crystal & space group & functional & heat of formation [eV per atom] \\
\hline
NaSrCeF6 & P3 & r²SCAN+U & -4.09 \\
CsNbCl₆ & C2/c & r²SCAN+rVV10 & -1.86 \\